{"compound": "wurtzite aluminium nitride", "system": "C–Li defect pair (C_N–Li_Al)", "method": "PBE0", "remark": "C_N–Li_Al can rearrange into a lower defect", "complex binding energy (C_N^0 + Li_Al^-1 ⇌ (C_N–Li_Al)^-1, isolated defects minus complex) [eV]": 1.17, "complex binding energy (C_N^-1 + Li_Al^-1 ⇌ (C_N–Li_Al)^-2, isolated defects minus complex) [eV]": 0.59, "complex binding energy (C_N^-1 + Li_Al^-2 ⇌ (C_N–Li_Al)^-3, isolated defects minus complex) [eV]": -1.63}
{"compound": "diamond cubic Si", "space_group": "Fd-3m", "system": "Ge on Si's site next to S on Si's site", "method": "DFT (r2SCAN)", "complex binding energy (Ge_Si^0 + S_Si^+2 ⇌ (Ge_Si–S_Si)^+2, isolated defects minus complex) [eV]": 0.09, "complex binding energy (Ge_Si^0 + S_Si^+1 ⇌ (Ge_Si–S_Si)^+1, isolated defects minus complex) [eV]": 0.09, "complex binding energy (Ge_Si^0 + S_Si^0 ⇌ (Ge_Si–S_Si)^0, isolated defects minus complex) [eV]": 0.06}
{"compound": "beta-Si3N4", "space_group": "P63/m", "system": "Hf on Si's site next to interstitial O", "method": "hybrid DFT (HSE06)", "remark": "some electrons of Hf_Si(-2) may be the host's own; the host may rearrange around O_i(-2)", "complex binding energy (EF at the CBM, isolated defects minus complex) [eV]": -0.48}
{"compound": "hexagonal lanthanum(III) oxide", "system": "Ge–N defect pair (Ge_La–N_O)", "method": "PBE0", "remark": "Ge_La–N_O(+8) may not be converged; the host may rearrange around N_O(+7); N_O(+7) may not be converged", "complex binding energy (Ge_La^+1 + N_O^+7 ⇌ (Ge_La–N_O)^+8, isolated defects minus complex) [eV]": 0.45}